DFT results

C22F14 (C2/m) was studied in rVV10, where its cell volume (72 atoms) equals 875.6 Å³. Ag3Sn2Si3P6 (I-43m) was studied in r2SCAN+rVV10, where its volume of the unit cell equals 1113 Å³, its number of atoms in the cell equals 56 and its volume per atom equals 19.87 Å³. Sc2InAlN4 (Pmmm) was studied in DFT (PBE), where its volume of the conventional unit cell equals 89.75 Å³ and its number of atoms in the cell equals 8. Sr2TiNbO6 (I4/m) was studied in DFT (PBE), where its conventional cell volume equals 255.5 Å³ and its number of atoms in the cell equals 20. Sc2RuCo (P4/mmm) was studied in DFT (PBEsol), where its unit-cell volume (Z = 1) equals 60.85 Å³. SrSbO3 (R3) was studied in HSE06 hybrid DFT, where its unit cell volume (hexagonal axes, 30 atoms) equals 463.5 Å³. BaSb (Fm-3m) was studied in DFT (PBEsol), where its unit cell volume (Z = 4) equals 335.9 Å³. LiSrBO3 (P21/c) was studied in HSEsol, where its conventional cell volume (24 atoms) equals 274.8 Å³.